Computed values

Within r²SCAN, hexagonal SrZnGe (space group P6_3/mmc) is found to have an electrons per atom (filled shells, Zn 3d) of 10, a band centre from the Fermi level (filled shells, Zn 3d) of -7.70 eV, an electrons per atom (filled shells, Ge 4s) of 1.7, a band centre from the Fermi level (filled shells, Ge 4s) of -8.54 eV, an electrons per atom (filled shells, Ge 4p) of 4.3 and a band centre from the Fermi level (filled shells, Ge 4p) of -2.17 eV. La2Ag2GeSi (space group P3m1) was studied in r²SCAN, where its electrons per atom (filled shells, La 5d) equals 2.0, its band centre from the Fermi level (filled shells, La 5d) equals -2.64 eV, its electrons per atom (filled shells, La 4f) equals 0.2, its band centre from the Fermi level (filled shells, La 4f) equals -1.87 eV, its electrons per atom (filled shells, Ag 4d) equals 9.7 and its band centre from the Fermi level (filled shells, Ag 4d) equals -5.55 eV. Within r²SCAN, simmonsite (Na2LiAlF6) is found to have an electrons per atom (filled shells, Al 3p) of 0.5, a band centre from the valence band top (filled shells, Al 3p) of -2.70 eV, an electrons per atom (filled shells, F 2p) of 5.7 and a band centre from the valence band top (filled shells, F 2p) of -1.35 eV. Within r²SCAN, orthorhombic WRhIr2 (space group Ama2) is found to have an electrons per atom (filled shells, W 5d) of 4.8, a band centre from the Fermi level (filled shells, W 5d) of -3.92 eV, an electrons per atom (filled shells, Rh 4d) of 8.2, a band centre from the Fermi level (filled shells, Rh 4d) of -3.64 eV, an electrons per atom (filled shells, Ir 5d) of 7.8 and a band centre from the Fermi level (filled shells, Ir 5d) of -4.12 eV.